r²SCAN predicts that As2 Lu1 O8 Sc1 (I4̄m2) (under +1.5% shear between [001] and [100]) has a total (electronic + ionic) dielectric constant of 12.